Calculated properties

Formula & Symmetry & Functional & Pressure coefficient of the band gap dE_g/dP [meV/GPa] & Computed bandgap volume deformation potential α$_{V}$ [eV] & Computed direct band gap deformation potential ∂E$_{g}$,dir/∂ln V [eV] & log-log slope of magnetic moment versus volume & B [GPa] \\
\hline
Li$_{2}$CuW$_{2}$O$_{8}$ & P-1, triclinic & r2SCAN meta-GGA & -81.0 & 5.87 & 5.11 & 0.11 & 72.5 \\